r²SCAN gives GaN(0001) contacted by Pt(001), with hydrogen in an interstitial site at the interface (1.42 x 10^14 cm^-2) (remark: a lone dopant may differ; an idealized interface; this method failed its lab check on Si and Ge) a ΔE (interstitial in GaN interior minus main interface site) of 2.45 eV, an interfacial interstitial energy relative to the main interface site of 0.00 eV and an energy of an interstitial in bulk Pt relative to the main interface site of 0.80 eV. HSE gives ZrSi₂(010)/Si(001) interface with Ge substituted for Si (1.69 x 10^14 cm^-2) (remark: the contact is strongly strained; an idealized interface; the same calculation in r2SCAN failed its lab check) an energy with respect to the main interfacial site when replacing Si in the silicon interior of 0.11 eV, a substitutional impurity energy in the third atomic plane of silicon, referenced to the principal interface site of 0.12 eV, a substitutional impurity energy on the silicon site in the second atomic plane of ZrSi₂, referenced to the principal interface site of 0.00 eV and a substitutional impurity energy on the silicon site in the bulk region of ZrSi₂, referenced to the principal interface site of 0.00 eV. HSE predicts that interfacial H interstitial, CoSi₂(110) on Si(110) (1.59 x 10^14 cm^-2) (remark: the contact is strongly strained; an idealized interface; the same calculation in r2SCAN failed its lab check) has an energy of an interstitial in bulk Si relative to the main interface site of 1.86 eV, an interfacial interstitial energy relative to the main interface site of 0.00 eV and a ΔE (interstitial in CoSi₂ interior minus main interface site) of 0.78 eV. HSE gives TiSi(111)/Si(001) interface with Se substituted for Si (1.12 x 10^14 cm^-2) (remark: an idealized interface; the same calculation in r2SCAN failed its lab check) an energy with respect to the main interfacial site when replacing Si in the silicon interior of 2.60 eV, a substitutional impurity energy in the third atomic plane of silicon, referenced to the principal interface site of 1.29 eV, a ΔE_site (Si-substitutional, at interface, main interface site = 0) of 0.00 eV and a substitutional impurity energy on the silicon site in the bulk region of TiSi, referenced to the principal interface site of 1.98 eV. r²SCAN predicts that the AlAs/GaAs(001) heterojunction with an interfacial C_As defect (1.56 x 10^14 cm^-2) has a substitutional impurity energy on the arsenic site in the bulk region of GaAs, referenced to the principal interface site of 0.47 eV, a relative energy ΔE (substituting for As in GaAs atomic layer 7, main interface site = 0) of 0.49 eV, a ΔE vs. main interface site (As site, 3rd atomic layer of GaAs) of 0.56 eV, a relative energy E_rel at the arsenic site in the 1st atomic plane of GaAs (main interface site taken as zero) of 0.27 eV, a substitutional impurity energy on the arsenic site in the second atomic plane of AlAs, referenced to the principal interface site of 0.00 eV and a substitutional impurity energy on the arsenic site in the bulk region of AlAs, referenced to the principal interface site of 0.14 eV. HSE gives F as an interstitial at the interface of TiN(001) on Si(001) (1.35×10¹⁴ per cm²) (remark: the contact is strongly strained; an idealized interface; the same calculation in r2SCAN failed its lab check) an energy of an interstitial in bulk Si relative to the main interface site of 2.59 eV, an interfacial interstitial energy relative to the main interface site of 0.00 eV and a ΔE (interstitial in TiN interior minus main interface site) of 5.39 eV. r²SCAN predicts that interfacial F_i in Si₀.₅Ge₀.₅/Si(110) (1.19 x 10^14 cm^-2) (remark: the alloy is an ordered stand-in) has an energy of an interstitial in bulk Si relative to the main interface site of 0.05 eV, an interfacial interstitial energy relative to the main interface site of 0.00 eV and a ΔE (interstitial in Si₀.₅Ge₀.₅ interior minus main interface site) of -0.01 eV. HSE predicts that Se on the shared Ge/Si sublattice at the interface of NiSi₀.₅Ge₀.₅(010) with Si₀.₅Ge₀.₅(001) (1.62 x 10^14 cm^-2) (remark: a nearly equal site gives another shift; an idealized interface; the same calculation in r2SCAN failed its lab check) has a substitutional impurity energy on the germanium site in the bulk region of Si₀.₅Ge₀.₅, referenced to the principal interface site of 1.38 eV, a ΔE vs. main interface site (Ge site, 3rd atomic layer of Si₀.₅Ge₀.₅) of 0.67 eV, a relative energy E_rel at the germanium site in the 1st atomic plane of Si₀.₅Ge₀.₅ (main interface site taken as zero) of 0.10 eV, a relative energy E_rel at the silicon site in the 1st atomic plane of NiSi₀.₅Ge₀.₅ (main interface site taken as zero) of 0.00 eV and a substitutional impurity energy on the germanium site in the bulk region of NiSi₀.₅Ge₀.₅, referenced to the principal interface site of 0.66 eV. HSE predicts that the In₀.₅Al₀.₅As/In₀.₅Ga₀.₅As(001) heterojunction with an interfacial N_As defect (1.44 x 10^14 cm^-2) has a substitutional impurity energy on the arsenic site in the bulk region of In₀.₅Ga₀.₅As, referenced to the principal interface site of 0.66 eV, a substitutional impurity energy on the arsenic site in the second atomic plane of In₀.₅Al₀.₅As, referenced to the principal interface site of 0.00 eV and a substitutional impurity energy on the arsenic site in the bulk region of In₀.₅Al₀.₅As, referenced to the principal interface site of 0.01 eV.